Calculated properties

* Y2S2Te (P-3m1): PBEsol elastic constant C13 49.09 GPa, elastic constant C33 96.19 GPa, elastic constant C44 39.83 GPa, Poisson's ratio (Hill average) 0.333, longitudinal speed of sound in a polycrystal 4.566 km/s, transverse speed of sound in a polycrystal 2.286 km/s
* Co2Pt2Ni3 (R-3m): PBEsol elastic constant C13 137.3 GPa, elastic constant C33 414.4 GPa, elastic constant C44 95.02 GPa, largest spin moment on one atom 1.814 μB, Poisson's ratio (Hill average) 0.295, longitudinal speed of sound in a polycrystal 5.438 km/s